{"compound": "Ta2MoC3", "space_group": "C2/m", "method": "r²SCAN", "volume of the unit cell (Z = 4) [Å³]": 260.9}
{"compound": "La4O4Se3", "space_group": "Amm2", "method": "r²SCAN", "unit cell volume [Å³]": 466.2, "number of formula units Z": 2, "volume per atom [Å³]": 21.19}
{"compound": "CdZn2As2", "space_group": "R-3m", "method": "LDA", "volume of the unit cell (hexagonal axes) [Å³]": 281.0, "number of formula units Z": 3, "volume per atom [Å³]": 18.73}
{"compound": "RbKCu2Se4", "space_group": "P4/m", "method": "r²SCAN", "unit cell volume [Å³]": 215.8, "number of atoms in the cell": 8}
{"compound": "HfTa2Nb2", "space_group": "P-1", "method": "r²SCAN", "cell volume (5 atoms) [Å³]": 93.95}
{"compound": "Cs2InAlBr4Cl2", "space_group": "I4/mmm", "method": "GGA-PBE", "cell volume V [Å³]": 712.9, "number of formula units Z": 2}
{"compound": "Mg6La2Ge3", "space_group": "P-62m", "method": "PET-OMAD-S (machine-learned potential)", "unit cell volume (Z = 1) [Å³]": 252.5, "volume per atom [Å³]": 22.96}
{"compound": "Sc6AlB10S2", "space_group": "P-6m2", "method": "r²SCAN", "cell volume (19 atoms) [Å³]": 213.2, "volume per atom [Å³]": 11.22}
{"compound": "L10 AuAg", "space_group": "P4/mmm", "method": "EAM (force field)", "volume of the conventional unit cell [Å³]": 33.50, "number of formula units Z": 1}
{"compound": "W2Mo2SeS7", "space_group": "P1", "method": "GFN1-xTB (tight binding)", "remark": "doubtful: it relaxed to a cell whose proportions differ from the given one's by over 8%", "unit cell volume (12 atoms) [Å³]": 208.7}
{"compound": "ZnO", "space_group": "F-43m", "method": "GGA-PBE", "unit cell volume (Z = 4) [Å³]": 98.65}
{"compound": "YBa2Ag3O6", "space_group": "P4/mmm", "method": "GGA-PBEsol", "unit cell volume (Z = 1) [Å³]": 199.3}